Q: What does r2SCAN+rVV10 give for Y2ZnNiSe5 (P1)?
A: The largest atom-resolved magnetic moment is 1.35 Bohr magnetons, the magnetisation μ0M is 0.01 T and the spin polarization ratio at the Fermi energy (absolute value) is 58 %.

Task: estimate the r²SCAN result for tetragonal intermetallic MnFe2Co (I4/mmm).
Answer: largest atom-resolved magnetic moment 3.55 Bohr magnetons, magnetisation μ0M 0.69 T, spin polarization ratio at the Fermi energy (absolute value) 34 % and E(lowest non-FM order) − E(FM) -36 meV per magnetic atom

Task: estimate the r²SCAN result for cubic intermetallic Sc3Os4In (Im-3m).
Answer: largest atom-resolved magnetic moment 0.34 Bohr magnetons, magnetisation μ0M 0.12 T, spin polarization ratio at the Fermi energy (absolute value) 17 % and E(lowest non-FM order) − E(FM) 8 meV per magnetic atom

Q: What does r2SCAN+U give for orthorhombic molybdenum oxide MoO2 (Pnma)?
A: The largest atom-resolved magnetic moment is 1.24 Bohr magnetons, the magnetisation μ0M is 0.65 T, the spin polarization ratio at the Fermi energy (absolute value) is 100 % and the E(lowest non-FM order) − E(FM) is 22 meV per magnetic atom.

Q: What does r2SCAN+rVV10 give for monoclinic scandium manganese phosphide ScMn3P3 (Cm)?
A: The largest atom-resolved magnetic moment is 3.62 Bohr magnetons, the magnetisation μ0M is 0.08 T, the spin polarization ratio at the Fermi energy (absolute value) is 5 % and the E(lowest non-FM order) − E(FM) is -112 meV per magnetic atom.

Task: estimate the r2SCAN+U result for tetragonal zinc molybdenum oxide Zn3MoO4 (P4_2/mmc).
Answer: largest atom-resolved magnetic moment 2.05 Bohr magnetons, magnetisation μ0M 0.00 T and E(lowest non-FM order) − E(FM) -421 meV per magnetic atom

Task: estimate the r²SCAN result for rhombohedral scandium tantalum nitride Sc7Ta2N7 (R3m) (remark: the magnetic order is undecided).
Answer: largest atom-resolved magnetic moment 0.13 Bohr magnetons, magnetisation μ0M 0.03 T and spin polarization ratio at the Fermi energy (absolute value) 3 %

Q: What does r²SCAN give for CaMoO3 (Pnma)?
A: The largest atom-resolved magnetic moment is 0.86 Bohr magnetons, the magnetisation μ0M is 0.00 T, the spin polarization ratio at the Fermi energy (absolute value) is 0.00 % and the E(lowest non-FM order) − E(FM) is -90.3 meV per magnetic atom.

Task: estimate the r2SCAN+rVV10 result for rhombohedral B6O12Pu (R-3) (remark: the magnetic order is undecided).
Answer: largest atom-resolved magnetic moment 2.12 Bohr magnetons, magnetisation μ0M 0.11 T and E(lowest non-FM order) − E(FM) 0.0 meV per magnetic atom

Q: What does r²SCAN give for tetragonal AsCrO3ScSr2 (P4/nmm)?
A: The largest atom-resolved magnetic moment is 3.11 Bohr magnetons, the magnetisation μ0M is 0.00 T, the spin polarization ratio at the Fermi energy (absolute value) is 0.00 % and the E(lowest non-FM order) − E(FM) is -198 meV per magnetic atom.

Task: estimate the r2SCAN+U result for triclinic AlFeMo2Na2O10 (P1).
Answer: largest atom-resolved magnetic moment 3.88 Bohr magnetons, magnetisation μ0M 0.00 T and E(lowest non-FM order) − E(FM) -95 meV per magnetic atom

Task: estimate the r²SCAN result for FePd3 (R-3m).
Answer: largest atom-resolved magnetic moment 3.57 Bohr magnetons, magnetisation μ0M 0.89 T, spin polarization ratio at the Fermi energy (absolute value) 53 % and E(lowest non-FM order) − E(FM) 47 meV per magnetic atom
In experiments on FePd3 (Cu3Au type (L1_2), Pm-3m), the saturation moment per atom is 0.975 μB. In experiments on FePd3 (Cu3Au type, Pm-3m), the ordered moment is 2.73 μB (for Fe, 300 K, neutron diffraction and magnetization).

Task: estimate the r²SCAN result for rhombohedral barium manganese titanium oxide Ba2MnTiO6 (R-3m).
Answer: largest atom-resolved magnetic moment 2.51 Bohr magnetons, magnetisation μ0M 0.00 T and E(lowest non-FM order) − E(FM) -11 meV per magnetic atom

Task: estimate the r²SCAN result for monoclinic barium ruthenium phosphide Ba3RuP3 (C2/m) (remark: the magnetic order is undecided).
Answer: largest atom-resolved magnetic moment 0.25 Bohr magnetons, magnetisation μ0M 0.00 T, spin polarization ratio at the Fermi energy (absolute value) 0.00 % and E(lowest non-FM order) − E(FM) -4 meV per magnetic atom

Task: estimate the r2SCAN+rVV10 result for hexagonal intermetallic CoRhBi (P6_3/mmc).
Answer: largest atom-resolved magnetic moment 1.20 Bohr magnetons, magnetisation μ0M 0.00 T, spin polarization ratio at the Fermi energy (absolute value) 0.00 % and E(lowest non-FM order) − E(FM) -22 meV per magnetic atom

Q: What does r2SCAN+U give for pyrochlore Gd2Mn2O7?
A: The largest atom-resolved magnetic moment is 6.81 Bohr magnetons, the magnetisation μ0M is 1.86 T and the E(lowest non-FM order) − E(FM) is 7 meV per magnetic atom.

Task: estimate the r²SCAN result for monoclinic strontium mercury hafnium oxide Sr16HgHf7O32 (P2/m).
Answer: largest atom-resolved magnetic moment 0.38 Bohr magnetons, magnetisation μ0M 0.00 T and E(lowest non-FM order) − E(FM) -93 meV per magnetic atom

Q: What does r2SCAN+U give for monoclinic copper magnesium iron oxide Cu3MgFe2O8 (C2/m)?
A: The largest atom-resolved magnetic moment is 3.70 Bohr magnetons, the magnetisation μ0M is 0.41 T, the spin polarization ratio at the Fermi energy (absolute value) is 100 % and the E(lowest non-FM order) − E(FM) is -158 meV per magnetic atom.

Task: estimate the r²SCAN result for Mn3Si (Fm-3m).
Answer: largest atom-resolved magnetic moment 3.08 Bohr magnetons, magnetisation μ0M 0.26 T, spin polarization ratio at the Fermi energy (absolute value) 100 % and E(lowest non-FM order) − E(FM) -124 meV per magnetic atom
Experiment gives it an ordered moment of 2 μB (Heusler type, for Mn, Mn I site, approximate).

Q: What does r2SCAN+U give for orthorhombic strontium calcium chromium oxide SrCa2Cr2O7 (Cmcm)?
A: The largest atom-resolved magnetic moment is 1.62 Bohr magnetons, the magnetisation μ0M is 0.00 T and the E(lowest non-FM order) − E(FM) is -55 meV per magnetic atom.

Task: estimate the r2SCAN+U result for rhombohedral cobalt manganese oxide CoMnO3 (R-3).
Answer: largest atom-resolved magnetic moment 2.58 Bohr magnetons, magnetisation μ0M 0.00 T and E(lowest non-FM order) − E(FM) -52.4 meV per magnetic atom
In experiments on it, the saturation magnetisation is 0.161 T (ilmenite, 298 K).

Task: estimate the GGA-PBEsol result for BaCoPd4 (P-6m2).
Answer: largest atom-resolved magnetic moment 1.92 Bohr magnetons, magnetisation μ0M 0.00 T, spin polarization ratio at the Fermi energy (absolute value) 0.00 % and E(lowest non-FM order) − E(FM) -16 meV per magnetic atom

Q: What does r²SCAN give for Sr2AlGeO6 (Fm-3m) (remark: the magnetic order is undecided)?
A: The largest atom-resolved magnetic moment is 0.13 Bohr magnetons, the magnetisation μ0M is 0.09 T, the spin polarization ratio at the Fermi energy (absolute value) is 33 % and the E(lowest non-FM order) − E(FM) is 0.0 meV per magnetic atom.

Task: estimate the r²SCAN result for orthorhombic copper palladium fluoride CuPd2F6 (Pbca).
Answer: largest atom-resolved magnetic moment 1.35 Bohr magnetons, magnetisation μ0M 0.00 T and E(lowest non-FM order) − E(FM) -74 meV per magnetic atom